Calculated properties

| Formula | Symmetry | Theory | Result |
|---|---|---|---|
| Cu3FeSb2 | P4mm | PBE | unit cell volume (Z = 1) 98.92 Å³; volume per atom 16.49 Å³ |
| CrV$_{5}$O$_{10}$ (chromium vanadium oxide) | P-1 | r2SCAN+U | cell volume (Z = 1) 163.5 Å³ |
| ScGaAl$_{2}$N$_{4}$ (scandium gallium aluminum nitride) | P3m1 | PBEsol | volume of the conventional unit cell 92.83 Å³; number of formula units Z 1 |
| BaAs (barium arsenide) | P6$_{3}$/mmc | MACE-MPA-0 (machine-learned potential) | volume of the unit cell (Z = 2) 144.5 Å³; volume per atom 36.12 Å³ |